triclinic CrTi(PO4)3 (space group P1)
functional: r2SCAN+U
300 K effective density of valence-band states NV: 1.2e+20 cm⁻³
valence-band separation Ev1 − Ev2 within the VBM spin channel: 0.01 eV
absolute energy difference between the majority- and minority-spin VBMs: 0.12 eV

tetragonal Ge3Si (space group P-4m2), at 4 gigapascals
functional: DFT-r2SCAN
volume: 21.0 Å^3/atom

Ag3Ge2 (space group Pmma)
functional: DFT-r2SCAN
volume: 19.6 Å^3/atom

monoclinic Hf2TeS6 (space group C2/m), fluorine-for-sulfur substitution (F(S)), 4i site at (0.49, 0, 0.74)
functional: DFT-HSE06
(+1/-1) charge transition level above the VBM: 1.27 eV
(+1/-1) charge transition level below the CBM: 0.49 eV

2H-WS2 (space group P63/mmc), electrons
functional: HSE06+SOC
thermopower at 600 K for a doping level of 1e+18 cm⁻³: -709 μV K⁻¹
thermopower at 600 K for a doping level of 1e+19 cm⁻³: -511 μV K⁻¹
thermopower at 600 K for a doping level of 1e+20 cm⁻³: -314 μV K⁻¹
thermopower at 600 K for a doping level of 1e+21 cm⁻³: -131 μV K⁻¹

V2CAs MAX phase
functional: DFT-PBE
longitudinal acoustic velocity (vL): 7.34 km/s
transverse sound velocity vt: 4.18 km/s
TD: 601 K
lab value: Debye temperature 444 K (211 MAX phase, calorimetric)

monoclinic ScGa2MoO6 (space group C2/c), temp. 600 K
functional: r2SCAN+U
frequency ω at which the normalized cumulative κL of 100 nm grains reaches 50%: 87 cm-1
frequency ω at which the normalized cumulative κL of 100 nm grains reaches 90%: 240 cm-1

orthorhombic SbO(AsO4) (space group P212121), chlorine-for-oxygen substitution (Cl(O)), crystallographic site 4a located at 0.05, 0.5, 0.97
functional: r2SCAN with HSE06 band edges
(+1/-1) charge transition level above the VBM: 2.83 eV
(+1/-1) charge transition level below the CBM: 1.14 eV